DFT results

AuTi3N (Pm-3m, No. 221) was studied in hybrid DFT (HSE06), where its calculated bandgap energy equals 0.00 eV.
Al3Fe3Mn2 (Immm, No. 71) was studied in PBEsol+DMFT at 600 K with a fixed double counting, paramagnetic, where its DMFT spectral gap in the paramagnetic state equals 0.0 eV, its largest instantaneous local magnetic moment along one axis from DMFT equals 3.18 μB and its maximum persistent local moment μ_loc (one Cartesian component, paramagnetic DMFT) equals 2.80 μB.
GaInZnSe2S2 (C2, No. 5) was studied in DFT (r2SCAN), where its hole mass 3° off the a-axis equals 0.43 mₑ, its hole effective mass along [010] equals 1.1 mₑ and its effective mass of holes at 3° to the ab-plane normal equals 3.4 mₑ.
In experiments on NbKO3 (P4mm), a = 3.997, c = 4.064 Å (tetragonal, phase above 224 C). In experiments on NbKO3 (rhombic, Amm2), the density is 4.64 g/cm³. NbKO3 (P4mm, No. 99) was studied in hybrid DFT (HSE06), where its a-axis lattice constant equals 3.958 Å, its unit-cell edge length c equals 4.120 Å, its ρ equals 4.632 g/cm3, its avg. NN distance rNN equals 2.080 Å and its average distance between K and its 12 nearest neighbours equals 2.839 Å.
BiLa4Sb2Se (P2/m, No. 10) was studied in r2SCAN+rVV10, where its Fermi-level density of states g(EF) in the presence of SOC equals 0.30 per eV per atom.
Within DFT (r2SCAN), AuPd14Y (P4/mmm, No. 123) is found to have an Y 4d electron count per atom (filled states) of 2.0, an occupied Y 4d band center relative to the Fermi level of -3.04 eV, a Pd 4d electron count per atom (filled states) of 9.3, an occupied Pd 4d band center relative to the Fermi level of -2.39 eV, an Au 5d electron count per atom (filled states) of 9.7 and an occupied Au 5d band center relative to the Fermi level of -4.07 eV.
Within DFT (r2SCAN), AgPd6Rh (P4/mmm, No. 123) is found to have a maximum ρλ over the transport axes of 14.1 ×10⁻¹⁶ Ω m² and a degree of transport spin polarisation of 15 %.
Ga3Pt2La3 (P-62m, No. 189) was studied in DFT (r2SCAN), where its real part of the dielectric function at 633 nm equals -11 and its imaginary permittivity ε″ at 633 nm equals 16.
Bi5Y (Cmmm, No. 65) was studied in r2SCAN+rVV10, where its maximum ρλ over the transport axes equals 23.4 ×10⁻¹⁶ Ω m².
Sn4Co4CaGe2 (I-42m, No. 121) was studied in DFT (r2SCAN) (remark: metallic, and in good metals electrons carry most of the heat), where its Pugh's ratio B/G equals 1.91, its P-wave velocity VP equals 5.01 km/s, its shear sound velocity equals 2.78 km/s, its mean sound velocity vm equals 3.10 km/s, its Debye temperature equals 356 K and its minimum phonon thermal conductivity equals 0.88 W/m-K.
Within hybrid DFT (HSE06), the nitrogen–oxygen complex (NS–OS) in 2H-MoS2 (remark: N_S–O_S(0) has its parts in two layers) is found to have a transition level ε(-1/0) measured from the VBM of 0.14 eV and a transition level ε(-1/0) measured down from the CBM of 1.30 eV.
Measurements on WSe2 (phase not stated) find a band gap of 1.2 eV (indirect, bulk, p-type). Within HSEsol, WSe2 (P-3m1, No. 164) (external pressure of 8 GPa) is found to have a calculated bandgap energy of 0.00 eV.
Within DFT (r2SCAN), NiMnF6 (R-3, No. 148) is found to have a maximum spin magnetic moment on a single atom of 2.651 μB.
Within DFT (r2SCAN), Zr2Sc3MgN6 (C2/m, No. 12) is found to have a modulus of the zirconium nuclear quadrupole coupling e²Qq/h of 4.87 MHz and a highest Zr NQR frequency of 1.45 MHz.
Within r2SCAN+rVV10, K2SiS4 (C2/m, No. 12) is found to have a K 3p electron count per atom (filled states) of 6.0, an occupied K 3p band center relative to the valence band maximum of -12.88 eV, a Si 3p electron count per atom (filled states) of 2.2, a S 3p electron count per atom (filled states) of 4.7 and an occupied S 3p band center relative to the valence band maximum of -2.20 eV.
CsCa(CO3)F (P-62m) was studied in DFT (r2SCAN) (remark: without LO-TO splitting), where its top zone-centre optical mode equals 1496 1/cm.